According to r2SCAN+U shifted to the HSE06 gap, Sr18Ni13O42 (P1) has a real part of the refractive index at 589 nm with the electric field 52° off the b axis of 2.36, a principal refractive index at 589 nm (22° from a) of 2.36 and an index of refraction at 589 nm for light polarized perpendicular to the ab-plane of 2.61. According to r2SCAN meta-GGA, C14 CaAl2 (P6_3/mmc, #194) has a CIE L* of 80, a CIELAB red-green coordinate a* of 1, a CIELAB b* of -3 and a metric chroma C*_ab of 3. According to r2SCAN+SOC, molybdenum dibromide dioxide (Cc, #9) (remark: The undoped crystal's own electrons and holes change the coefficient by 10 μV/K or more up to 10¹⁸ per cm³ at 900 K, and the second set's often at heavier doping and lower temperature too. Those values hang on the gap, and on giving electrons and holes the same relaxation time. r2SCAN usually makes a gap too narrow. HSE06 gives these bands a gap of 1.98 eV) has an intrinsic Seebeck coefficient at 900 K of -47 μV K⁻¹. According to r2SCAN meta-GGA, KCa12Si4O18(SO4)2F (R-3m) has a bulk/shear modulus ratio of 1.88, a longitudinal elastic wave velocity (v_l) of 7.17 km/s, a shear wave velocity of 4.00 km/s, an average speed of sound of 4.45 km/s, a Debye temperature T_D of 560 K and a κ_min of 1.5 W/mK. At the HSE06 hybrid DFT level, rutile-type ruthenium dioxide shows a calculated minimum vertical gap between the valence and conduction bands of 0.65 eV. At the r2SCAN with HSE06 band edges level, a palladium-on-titanium substitution (Pd_Ti) in rutile titanium dioxide (P4_2/mnm, #136) (remark: further charges may be stable) shows a ZPL energy for hole capture by the -1 charge state of 2.00 eV, a lattice relaxation energy for hole capture by the -1 charge state of 0.77 eV, an avg. phonon energy (h⁺ capture at q = -1) of 80 meV, a lower bound on the electron–phonon coupling strength (Huang–Rhys S) for hole capture at defect charge -1 of 9.6, a classical NMP hole-capture barrier (initial charge state -1) of 0.50 eV and a free-to-bound emission peak (radiative hole capture, initial q = -1) of 1.24 eV. According to r2SCAN meta-GGA, CaGdCuS3 (Cmcm, #63) has a Gd 5d orbital occupancy per atom of 2.0, a Gd 4f orbital occupancy per atom of 7.1, a centroid of the occupied Gd 4f PDOS (E_VBM = 0) of -4.61 eV, a Cu 3d orbital occupancy per atom of 9.7, a centroid of the occupied Cu 3d PDOS (E_VBM = 0) of -1.93 eV and a S 3p orbital occupancy per atom of 5.0. According to r2SCAN meta-GGA, Hf4TcZn3 (P4/mmm, #123) has a formation enthalpy of -0.4 eV atom⁻¹. At the r2SCAN+U level, Rb2CoNp3O12 (P1, #1) shows an E_hull of 73 meV atom⁻¹ and a crystallographic density D_x of 6.02 g/cc. At the HSE06 hybrid DFT level, Ag2Sn5 (C2/m, #12) (in the Ag2In5 lattice) shows a calculated band-gap energy of 0.0 eV. According to r2SCAN meta-GGA, CaLa2Pd9 (R-3m) has a principal component of the electric field gradient at the calcium site of 3.61 ×10²¹ V/m², an asymmetry parameter of the electric field gradient at Ca of 0.00, a size of the Ca NMR quadrupolar coupling C_Q of 3.57 MHz, a highest-frequency Ca NQR line of 0.764 MHz, a principal component of the electric field gradient at the lanthanum site of 2.28 ×10²¹ V/m² and an asymmetry parameter of the electric field gradient at La of 0.00. According to r2SCAN+SOC, Ga27As26N (P1, #1) has a VB split-off energy of 0.31 eV, a valence-band spin-splitting energy of 0.00 meV and a conduction-electron spin splitting of 0.00 meV. According to r2SCAN+rVV10 shifted to the HSE06 gap, Rb8O3Cl2 (C2/m, #12) has a calculated energy difference ΔE (absorption onset minus band gap) of 0.30 eV, a direct absorption onset at α = 10 μm⁻¹ of 3.38 eV, a direct contribution to the absorption coefficient at 589 nm of 0.13 per μm and a photovoltaic efficiency limit of a 0.5 μm film from direct optical transitions of 15.9 %. At the r2SCAN meta-GGA level, CaZn3 (R-3m) shows a DOS at the Fermi level of 0.39 per eV per atom. At the GGA-PBEsol level, TlCu4S3 (P4/mmm, #123) shows an elastic constant C33 of 73.78 GPa, an elastic constant C44 of 18.22 GPa, a ν (Hill average) of 0.363, a longitudinal sound velocity v_l (polycrystalline) of 3.489 km/s, a transverse elastic wave velocity in the polycrystal of 1.617 km/s and a Θ_D (elastic) of 212.0 K. At the r2SCAN+rVV10 level, Mg2CdSe3 (Cmc2_1, #36) shows a formation enthalpy of -1.2 eV atom⁻¹. According to HSE06 hybrid DFT, Nb2TaMo3 (P2/m, #10) has a calculated band-gap energy of 0.0 eV. At the AM05 level, ZrPt3 (Pm-3m, #221) (in the LaPt3 lattice) shows an average DOS within approximately ±0.2 eV of the Fermi level of 0.304 states/eV per atom and a Fermi-surface average of v_F of 2.548 10⁵ m/s. At the r2SCAN meta-GGA level, AuZn5 (Cm, #8) shows a DOS at the Fermi level of 0.18 per eV per atom. At the r2SCAN meta-GGA level, Cs2CuIrCl6 (Fm-3m, #225) shows a cell length a of 9.940 Å, a crystallographic density D_x of 4.966 g/cc and a mean NN distance of 2.646 Å. According to r2SCAN meta-GGA, Ag2CuF4 (Cmmm, #65) has a local magnetic moment on Ag of 0.03 μ_B and a local magnetic moment on Cu of 0.69 μ_B. At the r2SCAN shifted to the HSE06 gap level, CaGeWO6 (P-31c) shows an ordinary refractive index at 589 nm of 2.13 and an index of refraction along c at a wavelength of 589 nm of 1.99. At the r2SCAN+rVV10 level, Mg in dilute solid solution in cubic platinum dibismuthide (remark: it replaces Bi; with a chemical potential of -0.26 eV for the replaced atom) shows an enthalpy of dissolution of the solute from its elemental form of 0.03 eV. At the r2SCAN meta-GGA level, ScTiIr2 (P4/mmm) shows an imaginary part of the interband dielectric function at 0.5 eV of 45, an imaginary part of the interband dielectric function at 0.75 eV of 34, an imaginary part of the interband dielectric function at 1 eV of 27, an imaginary part of the interband dielectric function at 1.25 eV of 19, an imaginary part of the interband dielectric function at 1.5 eV of 19 and an imaginary part of the interband dielectric function at 2 eV of 17. At the PBEsol on HSE06 bands level, electrons as charge carriers in InAl3N4 (Cm, #8) shows a carrier drift mobility (300 K) of 790 cm2/V·s, a weighted mobility (T = 300 K) of 110 cm2/V·s, a diffusivity D (T = 300 K) of 20 cm²/s, a momentum relaxation time at 300 K of 120 fs, an acoustic phonon contribution to resistivity (to the nearest 5%) of 30 and a transport effective mass at 300 K of 0.27 mₑ. At the r2SCAN meta-GGA level, the (110) face of Fe2CoNi3Pt3 (C2, #5) shows a surface energy of 2.1 J m-2. At the HSE06 hybrid DFT level, a 2D slab of Ca2MnBr6 (C2/m, #12) (N = 2 layers) shows a surface electron affinity χ of 2.9 eV. At the GGA-PBEsol level, a magnesium-on-indium substitution (Mg_In) (site 3 of 5) in In5Ga2As2Sb5 (Cm, #8) (1 out of 15) shows an energy of substitution of 0.1 eV. According to r2SCAN meta-GGA, Ti4Ni4Si7 (I4/mmm, #139) has a Ti 3d PDOS at E_F (states/eV/Ti atom) of 1.05, a Ni 3d PDOS at E_F (states/eV/Ni atom) of 0.44 and a Si 3p PDOS at E_F (states/eV/Si atom) of 0.16. According to HSE06 hybrid DFT, zinc chromite (Fd-3m, #227) (r2SCAN+D3 geometry) (remark: on the structure from r²SCAN+D3, of the electrons alone, at long wavelengths) has a refraction index of 2.09 and a Δn of 0.000. According to r2SCAN meta-GGA, Zr5Sn2Si2 (Cmce, #64) has a Zr 4d PDOS at E_F (states/eV/Zr atom) of 0.86, a Sn 5s PDOS at E_F (states/eV/Sn atom) of 0.019, a Sn 5p PDOS at E_F (states/eV/Sn atom) of 0.23 and a Si 3p PDOS at E_F (states/eV/Si atom) of 0.087. At the GGA-PBEsol level, CaPb2TeO6 (C2/m) shows a lowest zone-centre optic mode frequency (negative when imaginary) of 24.40 1/cm, a mean clamped-ion dielectric constant of 5.457 and a long-wavelength index of refraction (isotropic average) of 2.336.